DFT results

| compound | symmetry | functional | result |
|---|---|---|---|
| Ti3Cu | Pm-3n | HSE06 | unit cell volume (Z = 2) 123.3 Å³; volume per atom 15.41 Å³ |
| CuSe2 | Pnnm, no. 58 | PET-MAD-S 1.6 (machine-learned potential) | conventional cell volume 117.4 Å³; number of formula units Z 2; volume per atom 19.57 Å³ |
| BeCd3Te3Se | R3m, no. 160 | HSE06 | unit cell volume (hexagonal axes) 720.1 Å³; number of atoms in the cell 24 |
| CaY4Pt5 | P4/mmm, no. 123 | PBEsol | cell volume V (Z = 1) 206.1 Å³ |